Computed values

DFT-r2SCAN gives La2YSnC (No. 123) a DOS at the Fermi level of 0.49 per eV per atom.

DFT-r2SCAN predicts that ScCu4Si2 (No. 136) has a DOS at the Fermi level of 0.35 per eV per atom.

DFT-r2SCAN predicts that Ti4Cu3Zn2 (C2/m) has a DOS at the Fermi level of 0.65 per eV per atom.

DFT-r2SCAN predicts that Zr2Ni3Al9 (No. 15) has a DOS at the Fermi level of 0.37 per eV per atom.